{"compound": "LuBi2O4Cl", "space_group": "P4/mmm", "system": "holes", "method": "r²SCAN + SOC", "Seebeck coefficient at 300 K (doping 1e+18 per cm³) [μV/K]": 556, "Seebeck coefficient at 300 K (doping 1e+19 per cm³) [μV/K]": 358, "Seebeck coefficient at 300 K (doping 1e+20 per cm³) [μV/K]": 166, "Seebeck coefficient at 300 K (doping 1e+21 per cm³) [μV/K]": 78}
{"compound": "Bi6TiO8(PO4)2", "space_group": "C2", "system": "holes", "method": "HSE06 + SOC", "Seebeck coefficient at 300 K (doping 1e+18 per cm³) [μV/K]": 736, "Seebeck coefficient at 300 K (doping 1e+19 per cm³) [μV/K]": 538, "Seebeck coefficient at 300 K (doping 1e+20 per cm³) [μV/K]": 340, "Seebeck coefficient at 300 K (doping 1e+21 per cm³) [μV/K]": 147}
{"compound": "NaP15", "space_group": "P-1", "system": "electrons", "method": "r²SCAN + SOC", "Seebeck coefficient at 300 K (doping 1e+18 per cm³) [μV/K]": -562, "Seebeck coefficient at 300 K (doping 1e+19 per cm³) [μV/K]": -364, "Seebeck coefficient at 300 K (doping 1e+20 per cm³) [μV/K]": -174, "Seebeck coefficient at 300 K (doping 1e+21 per cm³) [μV/K]": -43}
{"compound": "MgZnTe2", "space_group": "R3m", "system": "electron transport", "method": "HSE06 + SOC", "Seebeck coefficient at 300 K (doping 1e+18 per cm³) [μV/K]": -251, "Seebeck coefficient at 300 K (doping 1e+19 per cm³) [μV/K]": -93, "Seebeck coefficient at 300 K (doping 1e+20 per cm³) [μV/K]": -26}